r2SCAN gives In3Ir2La3 (space group P-62m) an unscreened Drude ħω_p of 3.59 eV, a smallest principal value of unscreened ħω_p of 3.02 eV, an energy of the lowest-lying plasmon of 12.31 eV, a plasmonic quality factor −ε1/ε2 at 633 nm of 0.28, a solar absorptance αs (opaque) of 39 % and a T_vis of a 10 nm film of 27 %.

r2SCAN gives NiMoB2 (space group P21/m) an unscreened Drude ħω_p of 4.10 eV, a smallest principal value of unscreened ħω_p of 3.34 eV, an energy of the lowest-lying plasmon of 22.95 eV, a solar absorptance αs (opaque) of 44 %, a T_vis of a 10 nm film of 21 % and a width of the hyperbolic region of 0.00 eV.

r2SCAN predicts that LaNi5Cu7 (space group Imm2) has an unscreened Drude ħω_p of 3.50 eV, a smallest principal value of unscreened ħω_p of 3.20 eV, an energy of the lowest-lying plasmon of 9.45 eV, a plasmonic quality factor −ε1/ε2 at 633 nm of 0.21, a solar absorptance αs (opaque) of 38 % and a T_vis of a 10 nm film of 24 %.